formula, space group, case, theory, result
orthorhombic Ca3AsN, -, temperature: 300 K, DFT (r2SCAN), frequency below which heat is carried in 100 nm grains (50%) 145 cm-1; frequency below which heat is carried in 100 nm grains (90%) 396 cm-1
rhombohedral PaHIBr, "R3m, no. 160", -, r2SCAN+rVV10, net magnetic moment 0.50 μB per atom
tetragonal NbCrO4, "I41md, no. 109", -, r2SCAN+U, density 5.31 g/cm³
rhombohedral GdFrTe2, "R-3m, no. 166", -, r2SCAN+rVV10, hole mass (in the ab plane) 0.46 m_e; hole mass (along c) 3.9 m_e